DFT results

Calculations on KPdSb2 (R3m) with r2SCAN+DMFT at 600 K with a fixed double counting yield a magnetic-ion share of the DMFT DOS at the gap edge where that share is smaller (0 if gapless or if a wide band sets the gap) of 0.00 %.
Calculations on ordered Ta0.125Nb0.875Mn2Sn (F-43m) with r2SCAN+DMFT at 600 K with a fixed double counting yield a magnetic-ion share of the DMFT DOS at the gap edge where that share is smaller (0 if gapless or if a wide band sets the gap) of 0.00 %.
Calculations on Li2Ti3VN6 (C2/m) (double counting: following, kelvin: 600) with PBEsol+DMFT at 600 K yield a magnetic-ion share of the DMFT DOS at the gap edge where that share is smaller (0 if gapless or if a wide band sets the gap) of 0.00 %.
With r2SCAN+DMFT at 600 K with a fixed double counting, we obtain for Ta2Co9Si (P-3m1) (double counting: fixed, bands: r2scan, kelvin: 600) a magnetic-ion share of the DMFT DOS at the gap edge where that share is smaller (0 if gapless or if a wide band sets the gap) of 0.00 %.